Compound & Space group & System & Theory & Remark & Mean electron effective mass [m_e] \\
\hline
hafnium nickel gallium antimonide (Hf$_{2}$Ni$_{2}$GaSb) & I$\bar{4}$2d & - & DFT (r2SCAN) & - & 0.58 \\
C5H6CdCl3N3O2 & C2/c & - & r2SCAN+rVV10 & - & 8.10 \\
Rb2KAgO2 & Pnnm & - & r2SCAN+rVV10 & - & 0.76 \\
magnesium cadmium phosphide (Mg$_{2}$CdP$_{2}$) & P3m1 & - & DFT (LDA) & - & 0.23 \\
Cs$_{2}$H$_{2}$P$_{2}$O$_{7}$ & C2/c & - & DFT (r2SCAN) & - & 0.48 \\
RhI2Br & C2/m & - & r2SCAN+rVV10 & - & 1.00 \\
C$_{6}$H$_{4}$Br$_{2}$O$_{2}$Se & Pc & under an applied pressure of 1.5 GPa & r2SCAN+D3(BJ)-ATM & doubtful & 1.03 \\
PtZnSi$_{4}$N$_{4}$ & P4$_{2}$/mcm & - & r2SCAN+rVV10 & - & 1.25 \\
magnesium mercury beryllium telluride (MgHg$_{2}$Be$_{2}$Te$_{5}$) & R3m & - & DFT (r2SCAN) & - & 0.11 \\
Pb$_{4}$SnSe$_{2}$Te$_{3}$ & Imm2 & +4.5% equibiaxial strain in (010), other strain components zero & DFT (r2SCAN) & - & 0.18 \\
ordered Sr$_{0.5}$Ca$_{0.5}$S & R$\bar{3}$m & - & r2SCAN+rVV10 & - & 0.42 \\
KLaGe$_{2}$O$_{6}$ & Imm2 & - & DFT (LDA) & - & 0.34 \\
cesium potassium lithium fluoride (Cs$_{2}$K$_{3}$LiF$_{6}$) & C2 & - & DFT-PBEsol & - & 0.56 \\
thulium rhenium oxide (Tm$_{5}$Re$_{2}$O$_{12}$) & C2/m & - & DFT (r2SCAN) & - & 0.90 \\
Rb2LaCeO4 & P2/m & - & r2SCAN+U & - & 0.72 \\
potassium magnesium hydride (K$_{3}$MgH$_{5}$) & I4/mcm & - & DFT (r2SCAN) & - & 0.85 \\
FeSeSN3Cl2 & P-1 & - & r2SCAN+rVV10 & doubtful & 1.67 \\
lithium strontium silver oxide (LiSr$_{2}$AgO$_{4}$) & P4/mmm & - & PBEsol+U+D3(BJ) & - & 1.04 \\
AgInW2O8 & P2/c & - & DFT (r2SCAN) & - & 4.10 \\
ordered Rb$_{0.5}$K$_{0.5}$MgP & P4mm & - & r2SCAN+rVV10 & - & 0.24 \\
TlHg$_{3}$Sb$_{2}$Br$_{3}$ & Pbcm & - & r2SCAN+rVV10 & - & 0.28 \\
potassium plutonium bromide (KPu$_{4}$Br$_{8}$) & R$\bar{3}$m & - & r2SCAN+rVV10 & - & 16.00 \\
MgPt3O6 & Cmmm & - & DFT (r2SCAN) & - & 2.20 \\
K$_{3}$EuGe$_{3}$O$_{8}$(OH)$_{2}$ & Pnma & - & DFT (r2SCAN) & - & 12.00 \\